Calculated properties

1. K<sub>3</sub>Nb<sub>3</sub>O<sub>6</sub>(BO<sub>3</sub>)<sub>2</sub> (P-62m, #189): r2SCAN E(VB) − E(VB−1) 0.00 eV